We ran r²SCAN+rVV10 on Ba4AgGaS6 (space group P2_1/c, #14) and found that its me* (DOS) is 0.59 m₀, its Nc at 300 K is 1.1e+19 cm^-3, its E_CB2 − E_CB1 is 0.02 eV, its mh* is 9.4 m₀, its mh* (DOS) is 8.8 m₀ and its valence band effective density of states Nv at 300 K is 6.5e+20 cm^-3.
When InTi2(PO4)3 (space group R-3c, #167) is calculated with r²SCAN+U, the me* (DOS) is 16 m₀, the Nc at 300 K is 1.6e+21 cm^-3, the E_CB2 − E_CB1 is 0.00 eV, the mh* is 5.0 m₀, the mh* (DOS) is 7.8 m₀ and the valence band effective density of states Nv at 300 K is 5.5e+20 cm^-3.
When CsCuThSe3 (space group Cmcm, #63) is calculated with r²SCAN+rVV10, the me* (DOS) is 1.1 m₀, the Nc at 300 K is 2.8e+19 cm^-3, the E_CB2 − E_CB1 is 0.17 eV, the mh* is 1.2 m₀, the mh* (DOS) is 2.1 m₀ and the valence band effective density of states Nv at 300 K is 7.4e+19 cm^-3.
When Ca5Y7Al16Cr2Si2O48 (space group P1, #1) is calculated with r²SCAN+U, the me* (DOS) is 10 m₀, the Nc at 300 K is 8.4e+20 cm^-3, the spacing of the two lowest conduction bands in the spin channel of the CBM is 0.07 eV, the exchange splitting between the conduction band minima of the two spin channels is 1.32 eV, the mh* is 16 m₀ and the mh* (DOS) is 6.3 m₀.
When BaYMnO4 (space group Pnma, #62) is calculated with r²SCAN+U, the me* (DOS) is 4.4 m₀, the Nc at 300 K is 2.3e+20 cm^-3, the spacing of the two lowest conduction bands in the spin channel of the CBM is 0.00 eV, the mh* is 2.4 m₀, the mh* (DOS) is 6.9 m₀ and the valence band effective density of states Nv at 300 K is 4.5e+20 cm^-3.
We ran r²SCAN on LiSeH (space group Ama2, #40) and found that its me* (DOS) is 0.47 m₀, its Nc at 300 K is 8e+18 cm^-3, its E_CB2 − E_CB1 is 0.27 eV, its mh* is 0.90 m₀, its mh* (DOS) is 1.1 m₀ and its valence band effective density of states Nv at 300 K is 2.7e+19 cm^-3.
When CoGeTe3 (space group R-3, #148) is calculated with r²SCAN+rVV10, the me* (DOS) is 1.5 m₀, the Nc at 300 K is 4.8e+19 cm^-3, the E_CB2 − E_CB1 is 0.66 eV, the mh* is 0.68 m₀, the mh* (DOS) is 2.1 m₀ and the valence band effective density of states Nv at 300 K is 7.6e+19 cm^-3.
We ran r²SCAN+rVV10 on CsPuSnCl6 (space group C2, #5) and found that its me* (DOS) is 22 m₀, its Nc at 300 K is 2.6e+21 cm^-3, its spacing of the two lowest conduction bands in the spin channel of the CBM is 0.00 eV, its exchange splitting between the conduction band minima of the two spin channels is 1.61 eV, its mh* (DOS) is 23 m₀ and its valence band effective density of states Nv at 300 K is 2.7e+21 cm^-3.
We ran r²SCAN on TlYV2O8 (space group I-4m2) and found that its me* (DOS) is 1.5 m₀, its Nc at 300 K is 4.6e+19 cm^-3, its E_CB2 − E_CB1 is 1.33 eV, its mh* is 4.3 m₀, its mh* (DOS) is 4.3 m₀ and its valence band effective density of states Nv at 300 K is 2.3e+20 cm^-3.
We ran r²SCAN on CsNaTiF6 (space group Pbcm, #57) and found that its me* (DOS) is 39 m₀, its Nc at 300 K is 6e+21 cm^-3, its E_CB2 − E_CB1 is 0.00 eV, its mh* is 14 m₀, its mh* (DOS) is 15 m₀ and its valence band effective density of states Nv at 300 K is 1.4e+21 cm^-3.
When La2CdCoO6 (space group R-3, #148) is calculated with r²SCAN+U, the me* (DOS) is 4.4 m₀, the Nc at 300 K is 2.3e+20 cm^-3, the spacing of the two lowest conduction bands in the spin channel of the CBM is 0.14 eV, the mh* is 3.5 m₀, the mh* (DOS) is 11 m₀ and the valence band effective density of states Nv at 300 K is 9.4e+20 cm^-3.
We ran r²SCAN+rVV10 on CsInNpCl6 (space group P312, #149) and found that its me* (DOS) is 16 m₀, its Nc at 300 K is 1.5e+21 cm^-3, its spacing of the two lowest conduction bands in the spin channel of the CBM is 0.00 eV, its exchange splitting between the conduction band minima of the two spin channels is 0.51 eV, its mh* is 4.3 m₀ and its mh* (DOS) is 2.2 m₀.